Calculated properties

With r²SCAN, we obtain for Ga2Ag3Ba (Cmcm) an imaginary part of the interband dielectric function at 3 eV of 10 and an imaginary part of the interband dielectric function at 5 eV of 4.7. Calculations on Ni4Pr3Ge4 (Immm) with r²SCAN yield an imaginary part of the interband dielectric function at 3 eV of 8.9 and an imaginary part of the interband dielectric function at 5 eV of 9.0. With r²SCAN, we obtain for CrMnAlC (P-3m1) an imaginary part of the interband dielectric function at 0.5 eV of 26, an imaginary part of the interband dielectric function at 0.75 eV of 27, an imaginary part of the interband dielectric function at 1 eV of 22, an imaginary part of the interband dielectric function at 1.25 eV of 27, an imaginary part of the interband dielectric function at 1.5 eV of 27 and an imaginary part of the interband dielectric function at 2 eV of 20. With r²SCAN, we obtain for AuRu2Y3 (P4/mmm) an imaginary part of the interband dielectric function at 0.5 eV of 66, an imaginary part of the interband dielectric function at 0.75 eV of 46, an imaginary part of the interband dielectric function at 1 eV of 33, an imaginary part of the interband dielectric function at 1.25 eV of 25, an imaginary part of the interband dielectric function at 1.5 eV of 17 and an imaginary part of the interband dielectric function at 2 eV of 13. With r²SCAN, we obtain for NiNbB (Cmcm) an imaginary part of the interband dielectric function at 3 eV of 22 and an imaginary part of the interband dielectric function at 5 eV of 9.8. With r²SCAN, we obtain for AlSr2Si3 (Imm2) an imaginary part of the interband dielectric function at 0.5 eV of 27, an imaginary part of the interband dielectric function at 0.75 eV of 22, an imaginary part of the interband dielectric function at 1 eV of 24, an imaginary part of the interband dielectric function at 1.25 eV of 20, an imaginary part of the interband dielectric function at 1.5 eV of 15 and an imaginary part of the interband dielectric function at 2 eV of 9.9. Calculations on Bi4Ca3 (Cmcm) with r²SCAN+rVV10 yield an imaginary part of the interband dielectric function at 0.5 eV of 32, an imaginary part of the interband dielectric function at 0.75 eV of 16, an imaginary part of the interband dielectric function at 1 eV of 18, an imaginary part of the interband dielectric function at 1.25 eV of 25, an imaginary part of the interband dielectric function at 1.5 eV of 24 and an imaginary part of the interband dielectric function at 2 eV of 19. With r²SCAN, we obtain for Ga4Zn2Ag3 (P3m1) an imaginary part of the interband dielectric function at 0.5 eV of 145, an imaginary part of the interband dielectric function at 0.75 eV of 93, an imaginary part of the interband dielectric function at 1 eV of 65, an imaginary part of the interband dielectric function at 1.25 eV of 52, an imaginary part of the interband dielectric function at 1.5 eV of 39 and an imaginary part of the interband dielectric function at 2 eV of 26. With r²SCAN+rVV10, we obtain for La7GeBi2N2 (I4/mmm) an imaginary part of the interband dielectric function at 0.5 eV of 40, an imaginary part of the interband dielectric function at 0.75 eV of 23, an imaginary part of the interband dielectric function at 1 eV of 18, an imaginary part of the interband dielectric function at 1.25 eV of 11, an imaginary part of the interband dielectric function at 1.5 eV of 9.1 and an imaginary part of the interband dielectric function at 2 eV of 9.7. With r²SCAN+rVV10, we obtain for La8Bi4AsTe3 (R-3m) an imaginary part of the interband dielectric function at 0.5 eV of 3.4, an imaginary part of the interband dielectric function at 0.75 eV of 1.3, an imaginary part of the interband dielectric function at 1 eV of 0.77, an imaginary part of the interband dielectric function at 1.25 eV of 1.1, an imaginary part of the interband dielectric function at 1.5 eV of 4.4 and an imaginary part of the interband dielectric function at 2 eV of 7.0. With r²SCAN, we obtain for Pd3Ba4 (I-43d) an imaginary part of the interband dielectric function at 0.5 eV of 35, an imaginary part of the interband dielectric function at 0.75 eV of 16, an imaginary part of the interband dielectric function at 1 eV of 19, an imaginary part of the interband dielectric function at 1.25 eV of 15, an imaginary part of the interband dielectric function at 1.5 eV of 12 and an imaginary part of the interband dielectric function at 2 eV of 12. With r²SCAN, we obtain for Y3NiAl (Pnma) an imaginary part of the interband dielectric function at 3 eV of 9.6 and an imaginary part of the interband dielectric function at 5 eV of 5.3.